Calculated properties

Ge₃SeS₂ (P2₁/m, monoclinic) / r2SCAN+rVV10 / Ge-projected mean phonon frequency 126 1/cm / Se-projected mean phonon frequency 136 1/cm / S-projected mean phonon frequency 214 1/cm